With r2SCAN, we obtain for Ca3SnH2 in Cmcm (at 600 K) an ω at 50% κph accumulation of 50 1/cm and an ω at 90% κph accumulation of 201 1/cm.